Calculated properties

We ran r²SCAN on neutral Li in an interstitial position (Li$_{i}$) in Ga$_{5}$BAs$_{6}$ (space group Cm) (72-atom supercell, elemental reference states) (remark: doubtful) and found that its ΔE$_{f}$ is 0.1 eV.
We ran r²SCAN on the (221) surface of L12 Fe3Ga (space group Pm-3m) and found that its work function is 4.3 eV.
We ran r²SCAN+rVV10 on germanium-silicon-tellurium glass (13 at.% Ge, 32 at.% Si and 55 at.% Te) (remark: a learned potential made the glass) and found that its harmonic specific heat at 500 K is 0.273 kJ/(kg K) and its harmonic specific heat at 600 K is 0.275 kJ/(kg K).
When HfPb$_{5}$O$_{8}$ (space group P1) (middle pair) is calculated with r²SCAN (remark: doubtful: the cells may differ in a second way, such as a distortion that only some of them made, so their differences needn't come from the stated change), the calculated largest energy gap near the Fermi level is 1.580 eV and the calculated E$_{gap}$ (HOMO-LUMO) is 1.580 eV.